crystal & space group & case & functional & remark & result \\
\hline
ScHfIrCu(110) & F-43m, #216 & film 4.5 angstroms in thickness & PBEsol & - & near-Fermi-level density of states (DOS, window half-width ≈ 0.2 eV) 0.937 states/eV per atom \\
Pd8Pt2Sb & C2/m, #12 & - & r2SCAN & - & E_f -0.18 eV per atom \\
K3Zn2F9 & P-3m1, #164 & - & r2SCAN & - & EFG tensor eigenvalue V_zz for Zn 0.70 ×10²¹ V/m²; Zn quadrupolar asymmetry parameter η_Q 0.00; abs(C_Q) for Zn 2.06 MHz; highest-frequency Zn NQR line 0.618 MHz \\
Na2ScPuTe4 & P2/m, #10 & - & r2SCAN+rVV10 & - & net spin moment 0.00 μ_B/atom \\
BaRu(AsO4)2 & P-3, #147 & - & r2SCAN & - & magnetic moment on the ruthenium atom 1.16 Bohr magnetons \\
ScIrCuSi2 & I-4m2, #119 & - & r2SCAN & - & lightness (L*) 77; CIELAB red-green coordinate a* -1; CIE b* 9; CIELAB chroma 9 \\
ordered CuInTe0.5S1.5 & C2, #5 & - & r2SCAN with spin–orbit coupling & The undoped crystal's own electrons and holes change the coefficient by 10 μV/K or more up to 10¹⁹ per cm³ at 600 K and up to 10²⁰ at 900 K, and the second set's often at heavier doping and lower temperature too. Those values, of which some even have their sign reversed, hang on the gap, and on giving electrons and holes the same relaxation time. r2SCAN usually makes a gap too narrow. HSE06 gives these bands a gap of 1.01 eV & intrinsic Seebeck coefficient at 300 K -434 μV/K; intrinsic Seebeck coefficient at 600 K -200 μV/K; intrinsic Seebeck coefficient at 900 K -132 μV/K \\
Ba2Ag3AuGa4 & P-4m2, #115 & - & r2SCAN & - & bare plasma frequency ω_pl 4.28 eV; v_F,rms 5.35 ×10⁵ m/s; figure of merit ρ_0λ 15.6 ×10⁻¹⁶ Ω m²; min. plasma freq. 2.82 eV; ħω_p (max) 4.85 eV; ρλ along the most favorable axis 11.9 ×10⁻¹⁶ Ω m² \\
Ta2Mo & I4/mmm, #139 & - & r2SCAN & - & density of states at the Fermi level 0.92 per eV per atom \\
Na3RhH6 & Pnma & - & r2SCAN & - & elastic constant C44 20.7 GPa; elastic constant C55 16.8 GPa; elastic constant C66 12.5 GPa \\
LiLaPu2N4 & Cmcm, #63 & - & HSE06 & - & computed band gap 0.29 eV \\
MgFe2PdO6 & R3, #146 & - & r2SCAN & without scattering by spins & κ_L along a at 300 K (BTE, r2SCAN) 10.31 W/m-K; phonon thermal conductivity along b at 300 K from r²SCAN Boltzmann transport calculations 10.31 W/m-K; lattice thermal conductivity along the c axis at 300 K (BTE, r2SCAN) 11.44 W/m-K; directionally averaged lattice thermal conductivity κ_l at 300 K for a monoisotopic composition (Peierls–Boltzmann equation, r2SCAN) 10.76 W/m-K; lattice thermal conductivity along the most conductive direction at 300 K (BTE, r2SCAN) 11.44 W/m-K \\